Calculated properties

crystal & space group & method & result \\
\hline
AuNiSn2 & P3m1 & r²SCAN & volume of the unit cell 236.1 Å³; number of formula units Z 3 \\
Sc2Cl3Br3 & Pm, No. 6 & PET-MAD-S 1.6 (machine-learned potential) & conventional cell volume 246.0 Å³; number of formula units Z 1 \\
InAl4PSb4 & I-4 & r²SCAN & volume of the unit cell (20 atoms) 566.6 Å³ \\
GeI2 & P42/mnm, No. 136 & PET-OMAD-S (machine-learned potential) & volume of the unit cell (6 atoms) 213.7 Å³ \\